Q: What does PET-OMAD-S (machine-learned potential) give for tetragonal ZnPbP2 (space group I-42d)?
A: The cell volume V is 375.6 Å³, the number of atoms in the cell is 16 and the volume per atom is 23.47 Å³.

Task: estimate the PBEsol+D3 result for Zn3CdS4 (space group Amm2).
Answer: cell volume V (16 atoms) 342.3 Å³